Simulation summary

- CaZn₄S₅ (I-4m2), on the lattice of CaZn4Se5: LDA theoretical smallest direct gap 1.545 eV